| crystal | symmetry | case | method | remark | result |
|---|---|---|---|---|---|
| monoclinic lithium boron nitride | - | N vacancy, 4e (0.49, 0.2, 0.13) | r2SCAN with HSE06 band edges | further charges may be stable | charge-state transition level (+/0) referenced to the VBM 3.52 eV; charge-state transition level (+/0) under the CBM 1.19 eV; charge-state transition level (0/-) referenced to the VBM 4.23 eV; charge-state transition level (0/-) under the CBM 0.47 eV; charge-state transition level (-/2-) referenced to the VBM 4.69 eV; charge-state transition level (-/2-) under the CBM 0.01 eV |
| rhombohedral RbLi₆IrO₆ | #166 | - | DFT (r2SCAN) | - | cohesive energy with SOC 4.16 eV/atom |
| HfTa2Si2N6 | R-3m | - | DFT (r2SCAN) | - | formation energy from the elements -1.35 eV/atom |
| rhombohedral SrGa₂Br₆ | #146 | - | vdW-DF-cx | - | average volume per atom 34.5 A^3/atom |
| orthorhombic Sr₂PdF₆ | #64 | - | DFT (r2SCAN) | - | ε_inf 2.44; ionic dielectric constant 3.76; refractive index n 1.56; n_max − n_min 0.035; normal-incidence reflectance below the band gap 0.048; clamped-ion polarisability 10.8 Å³ per formula unit |
| hexagonal HfRu₆P₄ | #187 | - | DFT (r2SCAN) | - | formation energy from the elements -0.75 eV/atom |
| AgMnV2O7 | C2 | - | hybrid DFT (HSE06) | - | computed direct gap Eg^dir 1.86 eV |
| tetragonal CsCu₂P | #141 | pressure: 1 GPa | hybrid DFT (HSE06) | - | relative volume variation -2.088 % |
| tetragonal MgFeIr₆ | #123 | - | DFT (r2SCAN) | - | density of states at the Fermi level with spin-orbit coupling 0.86 per eV per atom; cohesive energy with SOC 5.70 eV/atom |
| tetragonal BaMgAsF | #129 | substitutional O on the As site | r2SCAN with HSE06 band edges | - | charge-state transition level (+/0) referenced to the VBM 2.02 eV; charge-state transition level (+/0) under the CBM 0.18 eV |
| Sc2CrAlC | P4/mmm | - | DFT (r2SCAN) | - | real permittivity ε′ at 633 nm 1.1; optical dielectric constant (imaginary part, 633 nm) 16 |
| monoclinic La₆CP₂S₃ | #12 | - | r2SCAN+rVV10 | - | second-order elastic constant C11 178 GPa; second-order elastic constant C12 33.1 GPa; second-order elastic constant C13 39.1 GPa; second-order elastic constant C22 147 GPa; second-order elastic constant C23 74.5 GPa; second-order elastic constant C33 139 GPa |
| CuSiAsS | R3m | at 300 K | DFT (r2SCAN) | - | phononic part of the thermal conductivity for heat flow along the crystallographic a axis 17 W/(m K); κL along b 17 W/(m K); κph ∥ c 11 W/(m K) |
| hexagonal MgCo₆P₄ | #187 | - | DFT (r2SCAN) | - | mean Mg on-site force constant 86 N/m; mean Co on-site force constant 204 N/m; mean P on-site force constant 236 N/m |
| RaPtH3 | C2/c | - | DFT (r2SCAN) | - | formation energy from the elements -0.59 eV/atom |
| tetragonal ordered Cd₀.₅Hg₀.₅Se | #123 | - | TM | - | density of electronic states g(E) within roughly 0.4 eV on either side of the Fermi level 0.398 states/eV per atom |